Simulation summary

Within r2SCAN+rVV10, SiH on PdSe2 is found to have a binding energy per unit area of 8.67 meV/Å², an interlayer distance of 2.584 Å and a dipole-induced potential step at the interface of -0.043 eV.

Within r2SCAN+rVV10, Mo0.5W0.5Te2/PtSe2 bilayer is found to have a binding energy per unit area of 16.20 meV/Å², an interlayer distance of 3.65 Å and a dipole-induced potential step at the interface of -0.197 eV.

HgI2/WSe2 bilayer was studied in r2SCAN+rVV10, where its binding energy per unit area equals 11.4 meV/Å², its interlayer distance equals 3.61 Å and its dipole-induced potential step at the interface equals 0.0385 eV.

Within r2SCAN+rVV10, arsenene/SnSb2Te4 bilayer is found to have a binding energy per unit area of 13.50 meV/Å², an interlayer distance of 3.614 Å and a dipole-induced potential step at the interface of 0.037 eV.

ZnPS3/SnSb2Te4 bilayer was studied in r2SCAN+rVV10, where its binding energy per unit area equals 13.61 meV/Å², its interlayer distance equals 3.644 Å and its dipole-induced potential step at the interface equals -0.023 eV.

WTe2/WSeS bilayer was studied in r2SCAN+rVV10, where its binding energy per unit area equals 17.52 meV/Å², its interlayer distance equals 3.647 Å and its dipole-induced potential step at the interface equals -0.087 eV.

Within r2SCAN+rVV10, GaS on PbFI is found to have a binding energy per unit area of 10.85 meV/Å², an interlayer distance of 3.641 Å and a dipole-induced potential step at the interface of 0.025 eV.

CdCl2/WSi2N4 bilayer was studied in r2SCAN+rVV10, where its binding energy per unit area equals 14.3 meV/Å², its interlayer distance equals 3.27 Å and its dipole-induced potential step at the interface equals 0.00786 eV.

Mo0.5W0.5Te2 on WSe2 was studied in r2SCAN+rVV10, where its binding energy per unit area equals 17.37 meV/Å², its interlayer distance equals 3.732 Å and its dipole-induced potential step at the interface equals -0.047 eV.

PbFI/MoSTe bilayer was studied in r2SCAN+rVV10, where its binding energy per unit area equals 12.99 meV/Å², its interlayer distance equals 3.919 Å and its dipole-induced potential step at the interface equals -0.028 eV.

ZrNBr/ZrSe3 bilayer was studied in r2SCAN+rVV10, where its binding energy per unit area equals 14.47 meV/Å², its interlayer distance equals 3.537 Å and its dipole-induced potential step at the interface equals -0.024 eV.

PtSe2 on Mo0.75W0.25Te2 was studied in r2SCAN+rVV10, where its binding energy per unit area equals 16.2 meV/Å², its interlayer distance equals 3.65 Å and its dipole-induced potential step at the interface equals 0.194 eV.

InSe/HfNBr bilayer was studied in r2SCAN+rVV10, where its binding energy per unit area equals 12.45 meV/Å², its interlayer distance equals 3.496 Å and its dipole-induced potential step at the interface equals 0.086 eV.

MoTeS/SbI3 bilayer was studied in r2SCAN+rVV10, where its binding energy per unit area equals 12.93 meV/Å², its interlayer distance equals 3.528 Å and its dipole-induced potential step at the interface equals 0.108 eV.

Within r2SCAN+rVV10, WTe2/GaGeTe bilayer is found to have a binding energy per unit area of 14.7 meV/Å², an interlayer distance of 3.91 Å and a dipole-induced potential step at the interface of 0.0219 eV.

ZrSSe/PtSe2 bilayer was studied in r2SCAN+rVV10, where its binding energy per unit area equals 14.65 meV/Å², its interlayer distance equals 3.391 Å and its dipole-induced potential step at the interface equals 0.077 eV.

Within r2SCAN+rVV10, HfSe3/BiITe bilayer is found to have a binding energy per unit area of 13.94 meV/Å², an interlayer distance of 3.618 Å and a dipole-induced potential step at the interface of -0.031 eV.

Within r2SCAN+rVV10, CdCl2/arsenene bilayer is found to have a binding energy per unit area of 9.79 meV/Å², an interlayer distance of 3.53 Å and a dipole-induced potential step at the interface of -0.0678 eV.

ZrNBr/MoSe2 bilayer was studied in r2SCAN+rVV10, where its binding energy per unit area equals 15.03 meV/Å², its interlayer distance equals 3.554 Å and its dipole-induced potential step at the interface equals -0.072 eV.

Within r2SCAN+rVV10, In2Se3-tet on PbI2 is found to have a binding energy per unit area of 9.62 meV/Å², an interlayer distance of 3.65 Å and a dipole-induced potential step at the interface of 0.0366 eV.

Within r2SCAN+rVV10, TiNBr/Bi2Te2S bilayer (remark: unreliable, as it has next to no gap) is found to have a binding energy per unit area of 11.7 meV/Å² and an interlayer distance of 3.62 Å.

WSTe on GaSe was studied in r2SCAN+rVV10, where its binding energy per unit area equals 14.94 meV/Å², its interlayer distance equals 3.686 Å and its dipole-induced potential step at the interface equals -0.069 eV.

PtS2/ZrS2 bilayer was studied in r2SCAN+rVV10, where its binding energy per unit area equals 14.22 meV/Å², its interlayer distance equals 3.297 Å and its dipole-induced potential step at the interface equals -0.042 eV.

MoTe2/BiTeI bilayer was studied in r2SCAN+rVV10 (remark: unreliable, as it has next to no gap), where its binding energy per unit area equals 13.47 meV/Å² and its interlayer distance equals 3.764 Å.

WS2/BiTeCl bilayer was studied in r2SCAN+rVV10 (remark: unreliable, as it has next to no gap), where its binding energy per unit area equals 12.41 meV/Å² and its interlayer distance equals 3.312 Å.

PtSe2/PtSeS bilayer was studied in r2SCAN+rVV10, where its binding energy per unit area equals 15.2 meV/Å², its interlayer distance equals 3.33 Å and its dipole-induced potential step at the interface equals -0.156 eV.

HfS3/BiOI bilayer was studied in r2SCAN+rVV10, where its binding energy per unit area equals 13.70 meV/Å² and its interlayer distance equals 3.614 Å.

PtTeS/WSeTe bilayer was studied in r2SCAN+rVV10 (remark: unreliable, as it has next to no gap), where its binding energy per unit area equals 17.71 meV/Å², its interlayer distance equals 3.526 Å and its dipole-induced potential step at the interface equals 0.633 eV.

MgBr2 on SnS was studied in r2SCAN+rVV10, where its binding energy per unit area equals 10.7 meV/Å², its interlayer distance equals 3.80 Å and its dipole-induced potential step at the interface equals -0.110 eV.